| Formula | Space group | Method | Result |
|---|---|---|---|
| Sr₂ZnIn | Fm3̄m, No. 225 | DFT (r2SCAN) | distance to the convex hull 40 meV/atom; E_coh 2.22 eV per atom; DOS at the Fermi level 0.75 per eV per atom; bare Sommerfeld coefficient 7.04 mJ/(mol K²); ρ 4.66 g/cm3 |
| Ca₂RhPt₃ | R3̄m, No. 166 | DFT (r2SCAN) | distance to the convex hull 0.0 meV/atom; E_coh 5.36 eV per atom; DOS at the Fermi level 0.35 per eV per atom; bare Sommerfeld coefficient 4.98 mJ/(mol K²); ρ 11.6 g/cm3; SOC-corrected formation energy -0.902 eV per atom |